Computed values

PET-OMat-S (machine-learned potential) predicts that Ir4NiPd3Si4 (I-42m) has a cell volume (Z = 2) of 337.4 Å³ and a volume per atom of 14.06 Å³. GGA-PBEsol gives LaOBr (lanthanum oxybromide) (P4/nmm) a cell volume of 124.3 Å³ and a number of atoms in the cell of 6. HSE predicts that ZnCuTeF (P4/nmm) has a cell volume (Z = 2) of 132.0 Å³ and a volume per atom of 16.50 Å³. PET-MAD-S 1.6+D3(BJ) (machine-learned potential) gives KTaF6 (potassium hexafluorotantalate) (Fm-3m) a cell volume (32 atoms) of 741.2 Å³. r²SCAN gives Sr4SnO6 (R-3c) a cell volume (hexagonal axes, Z = 6) of 1021 Å³. r²SCAN gives Sc4PbC2Bi (P-6m2) a cell volume (8 atoms) of 150.4 Å³. r²SCAN gives HfNi3 (Pm-3m) a cell volume of 50.44 Å³ and a number of formula units Z of 1. GGA-PBEsol predicts that TaTiSi2 (Cmmm) has a cell volume (8 atoms) of 119.2 Å³. r²SCAN predicts that BaPb3Al2Ta2O12 (I4mm) has a cell volume (40 atoms) of 495.4 Å³. GGA-PBE predicts that Ga2BAs3 (P3m1) has a cell volume (6 atoms) of 122.5 Å³. GGA-PBEsol predicts that Cu2PbS2Se (Imm2) has a cell volume of 257.8 Å³, a number of formula units Z of 2 and a volume per atom of 21.48 Å³. r²SCAN gives LiPaZrS4 (Imma) a cell volume (Z = 4) of 651.3 Å³.